Task: estimate the r2SCAN result for Hf$_{2}$Al$_{3}$C$_{4}$ (space group P6$_{3}$/mmc).
Answer: ΔE$_{hull}$ 0.0 meV/atom, cohesive energy 6.61 eV/atom, DOS at E$_{F}$ 0.09 per eV per atom, unenhanced Sommerfeld coefficient γ 1.98 mJ/(mol K²), calculated density 7.65 g/cm^3 and spin-orbit-corrected formation energy per atom -0.617 eV/atom

Task: estimate the r2SCAN result for Tm4Ir7Ge6 (space group Im-3m) (remark: 4f levels left out).
Answer: ΔE$_{hull}$ 0.0 meV/atom, DOS at E$_{F}$ 0.29 per eV per atom, unenhanced Sommerfeld coefficient γ 11.7 mJ/(mol K²), calculated density 14.33 g/cm^3 and spin-orbit-corrected formation energy per atom -0.978 eV/atom

Task: estimate the r2SCAN result for LaYMn$_{4}$Ge$_{4}$ (space group P4/mmm).
Answer: ΔE$_{hull}$ 0.0 meV/atom, cohesive energy 4.27 eV/atom, DOS at E$_{F}$ 0.48 per eV per atom, unenhanced Sommerfeld coefficient γ 11.4 mJ/(mol K²) and calculated density 6.49 g/cm^3

Task: estimate the r2SCAN result for Mn$_{3}$GeN (space group Pm-3m).
Answer: ΔE$_{hull}$ 29 meV/atom, cohesive energy 4.04 eV/atom, DOS at E$_{F}$ 0.43 per eV per atom, unenhanced Sommerfeld coefficient γ 5.00 mJ/(mol K²) and calculated density 6.51 g/cm^3